Computed values

SrPbAlTaO6 [F-43m] by QSGW => calculated bandgap energy 5.61 eV
intermetallic ZrNiAg2 [Pmmn, #59] by DFT-r2SCAN => calculated bandgap energy 0.00 eV